r²SCAN predicts that SrIrIn6 [Pmma, orthorhombic] has an energy above hull (E_hull) of 0.0 meV per atom, a cohesive energy per atom of 3.30 eV/atom, a DOS at the Fermi level of 0.26 per eV per atom, an unenhanced Sommerfeld coefficient γ of 4.80 mJ/(mol K²), a crystal density of 8.10 g cm⁻³ and an energy of formation including the spin-orbit interaction of -0.389 eV/atom.

r²SCAN gives AgGa4 [Imma] an energy above hull (E_hull) of 98 meV per atom, a cohesive energy per atom of 2.75 eV/atom, a DOS at the Fermi level of 0.35 per eV per atom, an unenhanced Sommerfeld coefficient γ of 4.15 mJ/(mol K²) and a crystal density of 7.27 g cm⁻³.

PBEsol+DMFT predicts that TaV2Ga [P4/mmm, tetragonal] has an electronic specific heat coefficient C_el/T of 7.736 mJ/(mol K²).

r2SCAN+rVV10 predicts that AsTe [Fm-3m, cubic] has an energy above hull (E_hull) of 125 meV per atom, a cohesive energy per atom of 2.66 eV/atom, a DOS at the Fermi level of 0.48 per eV per atom, an unenhanced Sommerfeld coefficient γ of 2.24 mJ/(mol K²), a crystal density of 6.63 g cm⁻³ and an energy of formation including the spin-orbit interaction of 0.124 eV/atom.

PBEsol+DMFT predicts that Zr6NiIn2 [P-62m, hexagonal] has an electronic specific heat coefficient C_el/T of 28.980 mJ/(mol K²).

r²SCAN predicts that Ba2AlSbO6 [Fm-3m, cubic] has a Cv (T = 50 K) of 26 J/(mol K), a Cv (T = 100 K) of 81 J/(mol K), a Cv (T = 200 K) of 161 J/(mol K), a Cv (T = 298 K) of 199 J/(mol K), a Cv (T = 600 K) of 234 J/(mol K) and a Cv (T = 1000 K) of 244 J/(mol K).

r²SCAN gives LaOsGeSi [P2_1/m, monoclinic] an energy above hull (E_hull) of 0.0 meV per atom, a cohesive energy per atom of 5.95 eV/atom, a DOS at the Fermi level of 0.37 per eV per atom, an unenhanced Sommerfeld coefficient γ of 3.48 mJ/(mol K²), a crystal density of 8.98 g cm⁻³ and an energy of formation including the spin-orbit interaction of -0.790 eV/atom.

r²SCAN gives Ca4Au3Si [Pmm2, orthorhombic] an energy above hull (E_hull) of 58 meV per atom, a cohesive energy per atom of 3.64 eV/atom, a DOS at the Fermi level of 0.53 per eV per atom, an unenhanced Sommerfeld coefficient γ of 10.08 mJ/(mol K²), a crystal density of 6.48 g cm⁻³ and an energy of formation including the spin-orbit interaction of -0.743 eV/atom.